the zinc aluminum tin nitride ZnAl6SnN8 (space group P-42m) was studied in HISS, where its computed band gap equals 4.05 eV.
Within PBEsol+SOC, the indium manganese vanadium hydride InMnVH6 (space group P312) is found to have a computed band gap of 0.00 eV.
CsNaO8BrCl (space group R3m) was studied in DFT (LDA), where its computed band gap equals 3.00 eV.
Cu6Zn5 (space group Immm) was studied in DFT (r2SCAN), where its computed band gap equals 0.00 eV.